Computed values

[DFT-r2SCAN] Ni3Pt4Ta2(001) surface in C2/m, No. 12, 7.5 Å slab: surface energy = 2.54 J/m2